First-principles data

Ti3O3N2 (Cmcm); DFT-HSE06; magnetic moment: 0.00 μB per formula unit
AgFe2Mo3O12 (P-1); r2SCAN+U; total magnetic moment: 0.00 μB/formula unit
Ru5Fe3 (P2/m); DFT-r2SCAN; total spin moment: 0.00 μB/formula unit
Fe2BaAsTe2 (Cmcm); r2SCAN+rVV10; total spin moment: 0.00 μB/formula unit
AuSiP (R3m); DFT-r2SCAN; magnetic moment per formula unit: 0.00 μB
Gd3La13O24 (C2); DFT-r2SCAN; net moment per formula unit: 7.00 μB
InCdBr3 (Pnma); DFT-r2SCAN; magnetic moment: 0.00 μB per formula unit
SnV3Sb2 (P21/m); DFT-r2SCAN; magnetic moment: 0.00 μB per formula unit